| Compound | Symmetry | Theory | Remark | Energy relative to the composition-weighted average of CdAsS$_{2}$Br and CdSbS$_{2}$Br in their C2/m forms [meV atom⁻¹] |
|---|---|---|---|---|
| Cd$_{2}$SbAsS$_{4}$Br$_{2}$ | Cm | DFT (LDA) | doubtful: the cell and its end members may not have kept one structure | 3.168 |